Zn3In2S6 (space group P3m1) by HSE06 + spin-orbit coupling → Seebeck coefficient at zero doping and T = 600 K -363 uV/K, Seebeck coefficient at zero doping and T = 900 K -219 uV/K
Ag3SbSe4 (space group I-42m, no. 121) by r2SCAN + spin-orbit coupling (remark: The undoped crystal's own electrons and holes change the coefficient by 10 μV/K or more up to 10¹⁹ per cm³ at 300 K, up to 10²⁰ at 600 K and up to 10²⁰ at 900 K, and the second set's often at heavier doping and lower temperature too. Those values, of which some even have their sign reversed, hang on the gap, and on giving electrons and holes the same relaxation time. r2SCAN can close a real gap. HSE06 gives these bands a gap of 0.45 eV) → Seebeck coefficient at zero doping and T = 300 K -63 uV/K, Seebeck coefficient at zero doping and T = 600 K -48 uV/K, Seebeck coefficient at zero doping and T = 900 K -35 uV/K
SrSbSe2F (space group P4/nmm, no. 129) by HSE06 + spin-orbit coupling → a-axis Seebeck coefficient αa (undoped, T = 900 K) -15 uV/K
Ca2Bi2O2S3 (space group C2/m, no. 12) by r2SCAN + spin-orbit coupling → Seebeck coefficient at zero doping and T = 900 K -32 uV/K
BiGeTe3 (space group C2/m, no. 12) by r2SCAN + spin-orbit coupling (remark: The undoped crystal's own electrons and holes change the coefficient by 10 μV/K or more up to 10²⁰ per cm³ at 300 K, up to 10²¹ at 600 K and up to 10²¹ at 900 K, and the second set's often at heavier doping and lower temperature too. Those values, of which some even have their sign reversed, hang on the overlap, and on giving electrons and holes the same relaxation time. r2SCAN can close a real gap. HSE06 gives these bands no gap) → intrinsic S at T = 300 K along the principal axis with the smallest σ 55 uV/K
Ag2MgGeTe4 (space group I-42m, no. 121) by r2SCAN + spin-orbit coupling (remark: The undoped crystal's own electrons and holes change the coefficient by 10 μV/K or more up to 10¹⁸ per cm³ at 300 K, up to 10¹⁹ at 600 K and up to 10²⁰ at 900 K, and the second set's often at heavier doping and lower temperature too. Those values, of which some even have their sign reversed, hang on the gap, and on giving electrons and holes the same relaxation time. r2SCAN usually makes a gap too narrow. HSE06 gives these bands a gap of 0.60 eV) → Seebeck coefficient at zero doping and T = 300 K -235 uV/K, Seebeck coefficient at zero doping and T = 600 K -103 uV/K, Seebeck coefficient at zero doping and T = 900 K -36 uV/K
SiS (space group Cmc2_1, no. 36) by HSE06 + spin-orbit coupling → Seebeck coefficient at zero doping and T = 600 K -141 uV/K, Seebeck coefficient at zero doping and T = 900 K -117 uV/K
SrYAgS3 (space group C2/m) by HSE06 + spin-orbit coupling → intrinsic Seebeck coefficient along the second most conductive axis at 900 K -371 uV/K, intrinsic S at T = 900 K along the principal axis with the smallest σ -1019 uV/K